First-principles data

In2STeSe in Cc was studied in DFT-r2SCAN, where its enthalpy of formation equals -0.61 eV atom⁻¹.
Cu1 Sc1 Se3 Sn1 in Pnma was studied in r2SCAN + SOC, where its r2SCAN band gap with spin-orbit coupling equals 1.34 eV.
As2 Co3 Sc1 in C2/m was studied in DFT-r2SCAN, where its calculated energy band gap equals 0.00 eV.
NaGaGe in P63/mmc was studied in DFT-r2SCAN, where its bulk modulus B0 equals 37 GPa.
Cd1 Pb1 Se4 Sn2 in P2/m (uniaxial [100] strain of +0.75%) was studied in DFT-PBEsol, where its energy difference ΔE with respect to the unstrained lattice equals 0.223 meV atom⁻¹ and its applied uniaxial stress (σ > 0 for tension) equals 0.368 GPa.
shimazakiite-4O (dicalcium diborate) was studied in DFT-r2SCAN, where its ν of the strongest IR band equals 1360 1/cm, its infrared intensity IIR of the strongest IR-active phonon equals 1579 km/mol, its total IR intensity equals 6871 km/mol and its maximum polar LO phonon wavenumber equals 1481 1/cm.
The (100) face of Al4 Au3 Ga1 Sr2 in P-4m2 (terminated by SrAu2Al2 over SrAuGaAl2) was studied in DFT-r2SCAN, where its work function Φ equals 3.77 eV.
Within PET-MAD-S 1.6 (machine-learned potential), Cd2 Mg1 S2 Se1 in I-4m2 (under biaxial strain of +0.8% in the (001) plane) is found to have a mean phonon thermal conductivity κph at a temperature of 300 K of 7.513 W/m·K, a κL (⊥ c, 300 K) of 8.412 W/m·K and an orientation-averaged phonon thermal conductivity at 300 K for isotopically pure material of 7.716 W/m·K.
Within r2SCAN + SOC, valence-band holes in Ba1 Ca1 Mg1 O8 Si2 Sr1 in P3m1 is found to have a Seebeck coefficient (1e+18 cm⁻³ doping, 900 K) of 874 uV/K, a Seebeck coefficient (1e+19 cm⁻³ doping, 900 K) of 676 uV/K, a Seebeck coefficient (1e+20 cm⁻³ doping, 900 K) of 478 uV/K and a Seebeck coefficient (1e+21 cm⁻³ doping, 900 K) of 279 uV/K.
Within r2SCAN + SOC, valence-band holes in Sn2P2S6 (tin hexathiohypodiphosphate) in R-3 is found to have a highest power factor normalised by the relaxation time at 300 K of 21 ×10¹⁰ W/(m K² s), a highest power factor normalised by the relaxation time at 600 K of 42 ×10¹⁰ W/(m K² s) and a highest power factor normalised by the relaxation time at 900 K of 58 ×10¹⁰ W/(m K² s).
Within r2SCAN+U, Mg1 Mn2 O8 V2 in Amm2 is found to have a band gap pressure coefficient of -54.0 meV/GPa, a calculated slope of Eg versus the natural logarithm of volume of 5.52 eV, a calculated hydrostatic deformation potential of the lowest direct gap (dE/d ln V) of 4.75 eV, a logarithmic volume derivative of the magnetic moment of 0.10 and an inverse volume compressibility of 102 GPa.
As4 Hg1 Mg1 Si2 in I-4 was studied in DFT-r2SCAN, where its cell volume per atom equals 23.7 Å3/atom.